First-principles data

formula, symmetry, system, theory, remark, result
rutile SnO2, P4_2/mnm, Zn–N complex (Zn_{Sn}–N_{O}), HSE06 hybrid DFT, N_O(+4) may not be converged; the host may rearrange around N_O(+4), "binding energy (N_{O}^•••• + Zn_{Sn}′ -> (N_{O}–Zn_{Sn})^•••, isolated defects minus complex) 6.22 eV"
Au4CaBa2Ge3, P-4m2, -, r2SCAN meta-GGA, -, interband imaginary permittivity ε″ at 0.5 eV 57; interband imaginary permittivity ε″ at 0.75 eV 39; interband imaginary permittivity ε″ at 1 eV 25; interband imaginary permittivity ε″ at 1.25 eV 17; interband imaginary permittivity ε″ at 1.5 eV 14; interband imaginary permittivity ε″ at 2 eV 20
Sr2CuF6, Pba2, -, r2SCAN+U, -, net magnetic moment μ 0.1 μ_B/atom
double perovskite TiMgLa2O6, -, "Mg vacancy, Δμ at the growth limit of lowest defect ΔHf", r2SCAN with HSE06 band edges, -, formation energy in the +4 charge state with the Fermi level at the valence band maximum 0.28 eV; formation energy in the +2 charge state with the Fermi level at the valence band maximum 1.74 eV; formation energy in the +1 charge state with the Fermi level at the valence band maximum 3.01 eV; formation energy in the 0 charge state with the Fermi level at the valence band maximum 4.18 eV; formation energy in the -2 charge state with the Fermi level at the valence band maximum 5.93 eV
C24H24N4O4Si, P-1, -, r2SCAN+rVV10, -, average volume per atom 9 Å3/atom
InAu2Sc3, P-3m1, -, r2SCAN meta-GGA, -, ρλ figure of merit along the worst transport axis 29.5 ×10⁻¹⁶ Ω m²
TaCuGaAl, Pmmm, -, r2SCAN meta-GGA, -, stiffness coefficient c11 276 GPa; stiffness coefficient c12 109 GPa; stiffness coefficient c13 95.4 GPa; stiffness coefficient c22 271 GPa; stiffness coefficient c23 104 GPa; stiffness coefficient c33 268 GPa
Ir2NbHfCa, I-4m2, -, r2SCAN meta-GGA, -, lightness in the CIE L*a*b* color space 70; a* 2; colour coordinate b* 1; CIELAB chroma C* 2
sulvanite-type TaCu3Se4, -, -, r2SCAN meta-GGA, signs depend on the cell's orientation, bare electronic contribution to r41 0.81 pm/V
Ra4SbBr4, C2/m, -, r2SCAN+rVV10, -, enthalpy of formation -1.9 eV atom⁻¹
Pb4GaVO8, Cmmm, at 2 GPa, HSE06 hybrid DFT, -, calculated smallest valence-to-conduction band gap at the same k-point 2.195 eV
V2IrC, R-3m, -, r2SCAN meta-GGA, -, average Bader charge of V 1.37 e; average Bader charge of Ir -0.99 e; average Bader charge of C -1.74 e
AgPt, P-3m1, using the AuAg cell parameters, DFT (PBEsol), -, ρ(300 K) 13 μΩ·cm
La2Pd3Ga4Sn, P-4m2, -, r2SCAN meta-GGA, -, average volume per atom 20 Å3/atom
Mg3CdSe4, R-3m, -, BEEF-vdW, -, average volume per atom 22 Å3/atom
YPS4, I41/acd, "Hf on Y's site, site 8a at 0 0.25 0.38, in the growth that favours it most", r2SCAN with HSE06 band edges, further charges may be stable, formation energy in the +1 charge state with the Fermi level at the valence band maximum -0.44 eV; formation energy in the -1 charge state with the Fermi level at the valence band maximum 4.35 eV
C24H28N2, P-1, -, HSE06 hybrid DFT, -, calculated band gap Eg 2.3 eV
Bi2Se3, C2/m, -, r2SCAN+rVV10, -, per-atom electron population of the occupied Bi(6s) states 2.0; occupied Bi 6s band centre relative to the VBM -10.20 eV; per-atom electron population of the occupied Bi(6p) states 2.4; per-atom electron population of the occupied Se(4p) states 4.5; occupied Se 4p band centre relative to the VBM -2.05 eV
VCeLi2O4, I-4m2, -, r2SCAN+U, -, minimum vanadium–oxygen bond distance d_min 2.10 Å; minimum lithium–oxygen bond distance d_min 2.21 Å; minimum cerium–oxygen bond distance d_min 2.23 Å
Ga4Mn2Sc, I4/mmm, -, r2SCAN meta-GGA, -, d(log moment)/d(log volume) 0.82; bulk modulus 91.8 GPa
CaSc2S4, Pnma, interstitial Sc, r2SCAN with HSE06 band edges, further charges may be stable, ZPL position for hole capture by a center of charge +2 1.53 eV; relaxation energy for hole capture in charge state +2 0.34 eV; mean energy of the phonons coupled to hole capture by a centre of charge +2 40 meV; lower-bound estimate of the Huang–Rhys parameter S for hole trapping in charge state +2 8.5; classical barrier ΔEb for non-radiative hole capture in the +2 charge state 1.04 eV; emission peak energy for radiative hole capture in charge state +2 1.19 eV
Sr2Pd3In, P63/mmc, -, r2SCAN meta-GGA, -, ρλ figure of merit along the worst transport axis 21.8 ×10⁻¹⁶ Ω m²
Ru2Mn, P-3m1, on the lattice of Fe2Mn, r2SCAN meta-GGA, -, net magnetic moment μ 1.0 μ_B/atom
Mg8SnBi2, C2/m, -, r2SCAN meta-GGA, -, unscreened plasma frequency 4.66 eV; square root of the mean-square Fermi velocity 7.27 ×10⁵ m/s; figure of merit ρ0λ 17.8 ×10⁻¹⁶ Ω m²; smallest intraband plasma frequency 4.06 eV; Drude plasma energy (maximum over directions) 5.03 eV; ρλ along the most favorable axis 15.7 ×10⁻¹⁶ Ω m²
Mn2AcH6, P6/mmm, -, r2SCAN meta-GGA, -, minimum manganese–hydrogen bond distance d_min 1.76 Å; minimum actinium–hydrogen bond distance d_min 2.65 Å
ScNi6Ge4, P-6m2, -, r2SCAN meta-GGA, -, interband ε2 averaged over 800–2500 nm 35
Cs3BaPb2PoC2O6F3, P3m1, -, r2SCAN meta-GGA, -, crystal density 5.52 g/cm³; decomposition energy (negative if stable) 22 meV atom⁻¹; E_coh 4.67 eV atom⁻¹
NpRb2O2Cl4, C2/m, -, r2SCAN+U, -, average volume per atom 27 Å3/atom
defect chalcopyrite HgGa2Se4, I-4, -, r2SCAN+rVV10 and r2SCAN, -, average energy of the polar longitudinal-optic modes 20 meV
Cu2CsAtCl2, P2_1/m, -, r2SCAN+rVV10 shifted to the HSE06 gap, -, direct absorption edge (α = 1 μm⁻¹) 3.31 eV; calculated absorption onset relative to the band gap 0.28 eV; direct absorption edge (α = 10 μm⁻¹) 3.96 eV; absorption coefficient at 589 nm from direct transitions 0.00 per μm; ideal solar conversion efficiency of a 0.5 micron thick PV cell without phonon-assisted absorption 2.5 %
Pd4La2Ge3As, P4mm, "neutral Ge vacancy (site 3 of 3), simulation box of 30 atoms", BEEF-vdW, -, average DOS within approximately ±0.4 eV of the Fermi level 0.607 states/eV per atom
Sc2Ba3O7, I4/mmm, -, HSE06 hybrid DFT, -, calculated band gap Eg 0.0 eV